Crystal; Symmetry; Case; Method; Remark; Result; measured
La8CoPt2; C2/m; -; DFT (r2SCAN); -; θCW 30 K; -
Ba4HfO6; R-3c; temperature: 300, mass of: Hf, mass: 91.2; Boltzmann equation in r2SCAN, with Hf's mass set to 91.2; -; "directionally averaged κL at 300 K from the r2SCAN phonon BTE with one element's mass altered 2.18 W/m-K; largest principal value of the r2SCAN BTE lattice thermal conductivity tensor at 300 K with the mass of one element artificially altered 2.83 W/m-K; minimum over directions of the lattice thermal conductivity κl at 300 K from r2SCAN Boltzmann transport with mass substitution on one element 1.86 W/m-K; lattice thermal conductivity anisotropy κ_max/κ_min at 300 K with one element's mass changed (BTE, r2SCAN) 1.52; κ_lat (avg., isotopically pure, 300 K, r2SCAN-BTE, mass of one element modified) 2.19 W/m-K; average phonon linewidth-to-frequency ratio at 300 K from the r2SCAN Boltzmann transport equation with the mass of one element modified 3.06 %"; -
Sc5ZrNi4; P4/mmm; (100) surface, ending in ZrNi3 (out of ZrNi4) over 5 Sc; DFT (r2SCAN); -; E_vac − EF 3.95 eV; -
CuMg2InS4; I-42m; -; DFT (r2SCAN); -; magnetic moment per atom 0.00 Bohr magnetons per atom; -
Li2PtH6; Fm-3m; holes; r2SCAN+SOC; -; "thermopower S with 1e+18 carriers/cm³ at 900 K 827 uV/K; thermopower S with 1e+19 carriers/cm³ at 900 K 628 uV/K; thermopower S with 1e+20 carriers/cm³ at 900 K 430 uV/K; thermopower S with 1e+21 carriers/cm³ at 900 K 232 uV/K"; -
YWN3; P21/m; self-localized electron; DFT (r2SCAN); no self-trapped carrier was found; energy gain upon self-trapping 0.00 eV; -
Mo3Rh3Pd2; Immm; -; DFT (r2SCAN); -; ρλ figure of merit along the worst transport axis 16.3 ×10⁻¹⁶ Ω m²; -
TiV2B6; P6/mmm; -; DFT (r2SCAN); -; "shear modulus of elasticity 261 GPa; modulus of elasticity 599 GPa; negative ratio of transverse to axial strain 0.15; theoretical density 4.95 g/cc; hydrostatic bulk modulus 280 GPa; universal anisotropy index (5G_V/GR + KV/KR − 6) 0.13"; -
Tl5Y3S12; C2; -; DFT (r2SCAN); -; "theoretical density 5.21 g/cc; energy relative to competing phases 66 meV atom⁻¹; cohesive energy Ec 3.96 eV/atom"; -
Mg2Rh4Ga3; C2/m; -; DFT (r2SCAN); -; bulk modulus B 142 GPa; -
Cs4Y3UTe8; R-3m; -; r2SCAN+rVV10; -; E_f -1.57 eV/atom; -
GaO; P41212; neutral O vacancy, O-rich; DFT (r2SCAN); -; "unrelaxed defect formation energy 5.14 eV; Δμ_tot 0.0 μ_B"; -
TlCo2Br6; C2/c; -; r2SCAN+U+rVV10; -; "occupation n_6s per Tl atom 1.6; centre of gravity of the occupied Tl 6s states with respect to the top of the valence band -4.66 eV; occupation n_6p per Tl atom 1.1; occupation n_3d per Co atom 7.3; centre of gravity of the occupied Co 3d states with respect to the top of the valence band -4.05 eV; occupation n_4p per Br atom 5.4"; -
TlCuTeSe3; Cmcm; -; r2SCAN+rVV10; -; "unscreened free-electron (Drude) plasma energy 3.37 eV; lowest of the three principal unscreened plasma energies 1.58 eV; lowest plasmon excitation energy 17.22 eV; solar absorptance at zero transmittance 47 %; luminous transmittance T_lum for a 10 nm thin film 23 %; hyperbolic bandwidth 0.31 eV"; -
GaAs(110) with a PtSi overlayer; -; -; DFT (r2SCAN); -; interface energy 0.82 J m⁻²; -
TlGa(SeO4)2; C2/m; -; DFT (r2SCAN); -; hydrostatic bulk modulus 30.2 GPa; -
Mg3CdTe4; P-43m; Cd monovacancy (VCd); r2SCAN+rVV10 with HSE06 band edges; -; "N_unpaired (q = -1) 1; N_unpaired (q = -2) 0.00"; -
V4N; Pm-3m; +1% biaxial strain in the (110) plane; DFT (PBEsol); -; volume per atom 11.7 Å^3/atom; -
Li4Ba3As4; Immm; at 300 K; DFT (r2SCAN); -; "frequency at which the normalised accumulated lattice thermal conductivity reaches 50% 40 cm^-1; frequency at which the normalised accumulated lattice thermal conductivity reaches 90% 100 cm^-1"; -
VCoSi; F-43m; -; EV93; doubtful; "mean high-frequency relative permittivity 27.01; polarization-averaged long-wavelength refractive index 5.197"; -
AlTa2O6; P42/mnm; -; r2SCANh; -; magnetic moment per atom 0.00 Bohr magnetons per atom; -
La2SF4; P42/mnm; -; DFT (r2SCAN); -; volume per atom 16.0 Å^3/atom; -
Y3TeI7; P3m1; -; r2SCAN+rVV10; -; "monolayer strain on release from the crystal 0.3 %; basal spacing of the crystal 6.91 Å; d_min (interlayer, atom to atom) 4.19 Å"; -
BaAu2Zn; R-3m; -; DFT (r2SCAN); -; "single-crystal elastic constant C11 99.2 GPa; single-crystal elastic constant C12 51.1 GPa; single-crystal elastic constant C13 37.0 GPa; single-crystal elastic constant C33 75.7 GPa; single-crystal elastic constant C44 20.2 GPa; single-crystal elastic constant C14 3.8 GPa"; -
Rh2ZnGe; Fm-3m; (111) surface, ending in half a plane of Zn over Rh; DFT (r2SCAN); -; half the trace of the surface stress tensor (tensile positive) 2.3 N/m; -
macedonite (PbTiO3); -; -; DFT (r2SCAN); -; "average linear thermal expansivity at T = 300 K 6.4 10⁻⁶/K; mean coefficient of linear thermal expansion from 300 to 1000 K 6.5 10⁻⁶/K; mean linear CTE at 300 K (full QHA) 6.7 10⁻⁶/K; thermodynamic Gruneisen parameter (300 K) 0.29; thermal pressure coefficient γV at 300 K 0.74 MPa/K; zero-point volume expansion 0.20 % of volume"; linear thermal expansion coefficient -4.5 10⁻⁶/K (298 to 623 K)
La2Pt3CuZn4; P-4m2; -; DFT (r2SCAN); -; "CIELAB lightness 78; a* (CIELAB colour) 7; color parameter b* 8; CIELAB chroma 11"; -
La3ZnIn2; P4/mmm; +2.25% (001) biaxial strain, out-of-plane dimension fixed; hybrid DFT (HSE06); -; calculated E_gap 0.00 eV; -
Zr4N3; R3m; -; MACE-MPA-0 (machine-learned potential); -; E_f -1.49 eV/atom; -
HfZr3O8; I-42m; N incorporated on the O sublattice (NO), Wyckoff position 8i (0.25, 0.25, 0.85), at the chemical potential limit that most favours the defect; r2SCAN with HSE06 band edges; further charges may be stable; "defect formation energy of the +3 charge state for EF at the valence band edge -4.23 eV; defect formation energy of the +2 charge state for EF at the valence band edge -2.37 eV; defect formation energy of the 0 charge state for EF at the valence band edge 2.52 eV; defect formation energy of the -1 charge state for EF at the valence band edge 4.13 eV"; -
Nb2AsP; Cm; Hf incorporated on the Nb sublattice (HfNb) (site 3 of 6), 5.56% Hf-doped; DFT (r2SCAN); doubtful: the k-mesh, or the interpolation on it, may be too coarse; density of electronic states g(E) within roughly 0.4 eV on either side of the Fermi level 0.314 states/eV per atom; -
sinoite (Si2N2O); -; Al incorporated on the Si sublattice complexed with an O-on-N antisite (AlSi–ON); DFT (r2SCAN); the host may rearrange around Al_Si–O_N(-2); metastable (1−/2−) double acceptor level above the valence band 4.31 eV; -